At the hybrid DFT (HSE06) level, AlAsPTl [I4$_{1}$md] shows a calculated electronic band gap of 0.0 eV.

According to r²SCAN with HSE06 band edges, interstitial Ta in wolframite InTaO4 [P2/c] (in the growth that favours it most) (remark: further charges may be stable) has a charge-state +5 formation energy (E$_{F}$ at the VB maximum) of -11.93 eV, a charge-state +4 formation energy (E$_{F}$ at the VB maximum) of -8.77 eV, a charge-state +3 formation energy (E$_{F}$ at the VB maximum) of -5.71 eV, a charge-state +1 formation energy (E$_{F}$ at the VB maximum) of 2.23 eV and a charge-state 0 formation energy (E$_{F}$ at the VB maximum) of 6.69 eV.